First-principles data

## Cu2GaIn (space group P4/mmm, No. 123)
optPBE-vdW results
lowest zone-center optical phonon frequency (negative if imaginary): 62.49 cm⁻¹

## CaLu2O4 (space group Fd-3m)
CAM-B3LYP results
lowest zone-center optical phonon frequency (negative if imaginary): 76.96 cm⁻¹

## GaPW2 (space group P4mm, No. 99), in the W2SiP lattice
HSE results
lowest zone-center optical phonon frequency (negative if imaginary): 143.6 cm⁻¹

## AlCu2Sc4Zn (space group R-3m, No. 166)
GGA-PBEsol results
lowest zone-center optical phonon frequency (negative if imaginary): 75.87 cm⁻¹